DFT results

We ran r2SCAN on Ni$_{2}$ZnP$_{2}$ (space group C2/m) and found that its elastic constant (C11) is 214 GPa, its elastic constant (C12) is 96.2 GPa, its elastic constant (C13) is 114 GPa, its elastic constant (C22) is 281 GPa, its elastic constant (C23) is 98.0 GPa and its elastic constant (C33) is 244 GPa. When Ba$_{4}$LaS$_{5}$ (space group I4/m) is calculated with r²SCAN+rVV10, the elastic constant (C16) is 15.3 GPa. We ran r2SCAN on Cs2MgSn (space group Cmcm) and found that its elastic constant (C44) is 11.3 GPa, its elastic constant (C55) is 3.3 GPa and its elastic constant (C66) is 2.2 GPa. We ran r2SCAN on IrCuZn$_{6}$ (space group Pmm2) and found that its elastic constant (C44) is 39.7 GPa, its elastic constant (C55) is 57.5 GPa and its elastic constant (C66) is 41.0 GPa. When TiMnSi2 (space group Pbam) is calculated with r2SCAN, the elastic constant (C44) is 121 GPa, the elastic constant (C55) is 128 GPa and the elastic constant (C66) is 113 GPa. When Sc$_{2}$Pt$_{3}$Si$_{2}$ (space group Pbam) is calculated with r2SCAN, the elastic constant (C11) is 267 GPa, the elastic constant (C12) is 119 GPa, the elastic constant (C13) is 132 GPa, the elastic constant (C22) is 335 GPa, the elastic constant (C23) is 109 GPa and the elastic constant (C33) is 293 GPa. We ran r2SCAN on MoAl4 (space group Cm) and found that its elastic constant (C44) is 68.2 GPa, its elastic constant (C55) is 72.6 GPa, its elastic constant (C66) is 77.4 GPa, its elastic constant (C15) is 21.9 GPa, its elastic constant (C25) is -0.5 GPa and its elastic constant (C35) is 13.4 GPa. We ran r2SCAN on Sr3Ag4In4 (space group Immm) and found that its elastic constant (C44) is 11.6 GPa, its elastic constant (C55) is 10.0 GPa and its elastic constant (C66) is 38.0 GPa. We ran r²SCAN+rVV10 on C$_{10}$H$_{14}$O$_{3}$S$_{2}$ (space group P2$_{1}$) and found that its elastic constant (C11) is 16.1 GPa, its elastic constant (C12) is 10.0 GPa, its elastic constant (C13) is 9.5 GPa, its elastic constant (C22) is 23.1 GPa, its elastic constant (C23) is 9.3 GPa and its elastic constant (C33) is 23.1 GPa. When C$_{6}$H$_{12}$Br$_{2}$N$_{4}$NiO$_{2}$ (space group P2$_{1}$/c) is calculated with r²SCAN+rVV10, the elastic constant (C11) is 26.7 GPa, the elastic constant (C12) is 13.1 GPa, the elastic constant (C13) is 8.0 GPa, the elastic constant (C22) is 26.2 GPa, the elastic constant (C23) is 16.3 GPa and the elastic constant (C33) is 18.9 GPa. We ran r²SCAN+rVV10 on BaNiGa (space group C2/m) and found that its elastic constant (C11) is 71.1 GPa, its elastic constant (C12) is 44.9 GPa, its elastic constant (C13) is 10.9 GPa, its elastic constant (C22) is 81.1 GPa, its elastic constant (C23) is 6.2 GPa and its elastic constant (C33) is 9.2 GPa. When C4H10I3NOPb (space group P2_12_12_1, #19) is calculated with r²SCAN+rVV10, the elastic constant (C11) is 27.2 GPa, the elastic constant (C12) is 6.2 GPa, the elastic constant (C13) is 10.0 GPa, the elastic constant (C22) is 25.6 GPa, the elastic constant (C23) is 6.6 GPa and the elastic constant (C33) is 16.7 GPa. When La$_{4}$Co$_{4}$Ga (space group C2/m) is calculated with r2SCAN, the elastic constant (C46) is -1.4 GPa. When Y$_{2}$Ir$_{2}$Al (space group C2/c) is calculated with r2SCAN, the elastic constant (C11) is 195 GPa, the elastic constant (C12) is 93.7 GPa, the elastic constant (C13) is 98.7 GPa, the elastic constant (C22) is 174 GPa, the elastic constant (C23) is 91.8 GPa and the elastic constant (C33) is 175 GPa. When Ag$_{2}$CuAlO$_{4}$ (space group P2/m) is calculated with r2SCAN, the elastic constant (C11) is 266 GPa, the elastic constant (C12) is 85.5 GPa, the elastic constant (C13) is 85.8 GPa, the elastic constant (C22) is 271 GPa, the elastic constant (C23) is 82.9 GPa and the elastic constant (C33) is 463 GPa. We ran r²SCAN+rVV10 and r²SCAN on C$_{11}$H$_{10}$Cl$_{2}$N$_{4}$OZn (space group Fdd2) and found that its elastic constant (C11) is 24.3 GPa, its elastic constant (C12) is 7.3 GPa, its elastic constant (C13) is 14.7 GPa, its elastic constant (C22) is 20.4 GPa, its elastic constant (C23) is 13.2 GPa and its elastic constant (C33) is 36.1 GPa. We ran r2SCAN on Sr$_{8}$Co$_{3}$N$_{8}$ (space group C2/m) and found that its elastic constant (C46) is 2.8 GPa. When KZnInCl$_{4}$ (space group P2$_{1}$/m) is calculated with r²SCAN+rVV10, the elastic constant (C46) is -1.4 GPa. We ran r2SCAN on AgAl5Se8 (space group C2) and found that its elastic constant (C11) is 72.5 GPa, its elastic constant (C12) is 34.0 GPa, its elastic constant (C13) is 15.0 GPa, its elastic constant (C22) is 63.4 GPa, its elastic constant (C23) is 34.2 GPa and its elastic constant (C33) is 72.9 GPa. We ran r2SCAN on La$_{3}$CO$_{2}$ (space group Immm) and found that its elastic constant (C44) is 48.0 GPa, its elastic constant (C55) is 76.2 GPa and its elastic constant (C66) is 62.5 GPa. When Ti5Si (space group R32) is calculated with r2SCAN, the elastic constant (C11) is 180 GPa, the elastic constant (C12) is 102 GPa, the elastic constant (C13) is 88.1 GPa, the elastic constant (C33) is 248 GPa, the elastic constant (C44) is 76.5 GPa and the elastic constant (C14) is 26.9 GPa. We ran r2SCAN on ScHf$_{5}$N$_{5}$ (space group C2/m) and found that its elastic constant (C44) is 148 GPa, its elastic constant (C55) is 157 GPa, its elastic constant (C66) is 136 GPa, its elastic constant (C15) is 0.0 GPa, its elastic constant (C25) is 3.3 GPa and its elastic constant (C35) is 1.3 GPa. We ran r2SCAN on TaMo$_{3}$ (space group Imma) and found that its elastic constant (C11) is 473 GPa, its elastic constant (C12) is 151 GPa, its elastic constant (C13) is 149 GPa, its elastic constant (C22) is 410 GPa, its elastic constant (C23) is 212 GPa and its elastic constant (C33) is 409 GPa. We ran r²SCAN+rVV10 on Nb$_{3}$VS$_{8}$ (space group R$\bar{3}$m) and found that its elastic constant (C11) is 145 GPa, its elastic constant (C12) is 23.2 GPa, its elastic constant (C13) is 11.6 GPa, its elastic constant (C33) is 47.3 GPa, its elastic constant (C44) is 6.4 GPa and its elastic constant (C14) is -0.3 GPa.